Computed values

According to HSE06@PBE, a (1 0 0)-oriented surface of monoclinic Cd₆S₅Te [C2] (18.9 Å thick) has a calculated smallest direct gap of 1.899 eV.
According to r²SCAN, monoclinic Li₃Cr₂US₆ [C2/m] has a volume of 17.7 Å³ per atom.
At the HSE06 + SOC level, electrons in Ag2CdSiTe3S [Cm] shows a Seebeck coefficient at 600 K (doping 1e+18 per cm³) of -356 μV/K, a Seebeck coefficient at 600 K (doping 1e+19 per cm³) of -180 μV/K and a Seebeck coefficient at 600 K (doping 1e+20 per cm³) of -91 μV/K.
At the r²SCAN level, monoclinic Sc₅Mn [C2/m] shows a states at the Fermi level per eV per atom of its element (Sc 3d) of 0.73 and a states at the Fermi level per eV per atom of its element (Mn 3d) of 0.46.